First-principles data

DFT-r2SCAN run on Mg3CuS3Se (space group Cm) finished: unit cell volume = 355.4 Å³, number of atoms in the cell = 16, volume per atom = 22.21 Å³